First-principles data

Compound, Space group, System, Theory, Remark, Work function [eV]
tetragonal HfTe4, P4/mcc, "(110) face, 13.8-Å-thick slab", WC, -, 4.30
monoclinic Ti4Cu2In5, P2/m, (10-1) face, r2SCAN, -, 4.40
Y4PdZn2Al, R-3m, "(10-10) surface, 7.2 Å film", r2SCAN, -, 3.24
Ag2CuSnSe4, I-4, "(001) surface, ending in half a plane of Se over AgCu", r2SCAN+rVV10, -, 5.39
orthorhombic Nb2Co7, Fmmm, "(010) face, terminated by 2 Co over 2 Co and 2 Co", r2SCAN, -, 4.58
pyrite-type NiAs2, Pa-3, "(210) face, nonmagnetic calculation", r2SCAN, -, 4.96
hexagonal Zr2Zn2GaAl, P-6m2, "(11-20) face, 6.4-Å-thick slab", PBEsol, -, 4.57
tetragonal ScTi2Ga4, I4/mmm, "(100) face, terminated by 2 Ga over ScTi2", r2SCAN, -, 4.60
hexagonal CePt2B, P6_222, "(10-10) face, terminated by half a layer of Pt over Pt", r2SCAN, -, 3.92
tetragonal CeCr4Al8, I4/mmm, "(101) face, terminated by half a layer of Al over Al and Cr2Al2", r2SCAN, -, 4.39
tetragonal LaPd6Bi, P4/mmm, "(112) face, terminated by LaPd6Bi over LaPd6Bi", r2SCAN, -, 3.84
B2 CoGa, Pm-3m, "(111) surface, ending in half a plane of Co over Ga", r2SCAN, -, 4.54
wurtzite InBi, -, "(10-11) face, terminated by In over Bi", r2SCAN+rVV10, -, 4.56
rhombohedral Nb2Cr3C4, R-3m, (10-17) face, r2SCAN, -, 4.05
tetragonal CaMg8Ag4, I4/mmm, (112) face, r2SCAN, -, 3.68
monoclinic Ti4GeSi3, P2_1/m, (012) face, r2SCAN, -, 4.06
LuFe4Ge2, P42/mnm, "(100) surface, 3.5 Å film", HSE12, doubtful, 4.40
NdCoGe3, I4mm, "(101) surface, ending in half a plane of Nd over Ge", r2SCAN, -, 3.22
YCo3, R-3m, (01-12) surface, r2SCAN, -, 3.46
orthorhombic Ba3PdAs2, Pnma, (101) face, r2SCAN+rVV10, -, 2.17
orthorhombic La5RuTe2, Pbam, "(110) face, terminated by half a layer of Te over La", r2SCAN+rVV10, -, 2.89
orthorhombic Sr2GaSi3, Pmm2, "(001) face, terminated by Sr over Si, Si, Sr and Si", r2SCAN, -, 1.78
Ti6Ru7Be, R-3, (11-20) surface, r2SCAN, -, 4.22
cubic PtGaGe, F-43m, "(110) face, 6.3-Å-thick slab", v2-sregTM, doubtful, 4.69
orthorhombic Ni5Ge, Cmmm, "(100) face, 7.1-Å-thick slab", r2SCAN, -, 4.88
cubic RuRhGa2, Fm-3m, "(111) face, terminated by half a layer of Rh over Ga", r2SCAN, -, 4.78
monoclinic Nb2TiSe6, C2/m, "2D form, thickness 1 layer", LDA, -, 5.27
orthorhombic La2Mg4IrPd, Amm2, "(010) face, terminated by La2Mg4IrPd over La2Mg4IrPd", r2SCAN, -, 3.20
orthorhombic Au2ZnAl2, Pmmn, (102) face, r2SCAN, -, 4.32
CaCu5-type LaCo5, -, "(10-11) face, terminated by Co over LaCo2", r2SCAN, -, 3.55
PuSn3, Pm-3m, "(110) surface, ending in half a plane of PuSn over 2 Sn", r2SCAN, -, 3.58
hexagonal SrCaAu4, P6/mmm, "(0001) face, terminated by half a layer of Sr over 2 Au", r2SCAN, -, 2.22